Calculated properties

* Ba2NiTeO6 (space group R-3m, #166), (01-12) facet, top layer Ba, then O: r2SCAN+U empty surface states below conduction bottom 0.16 eV, tensile surface stress averaged over directions 0.5 N/m
* Ca3SiO (space group Pm-3m, #221), (210) facet, top layer a half layer of CaSi, then Ca2O: r²SCAN empty surface states below conduction bottom 0.14 eV, tensile surface stress averaged over directions 0.2 N/m
* Y2O2(CN2) (yttrium dioxymonocyanamide) (space group P63/mmc, #194), (0001) facet, top layer O, then Y: r²SCAN empty surface states below conduction bottom 0.16 eV, tensile surface stress averaged over directions 4.6 N/m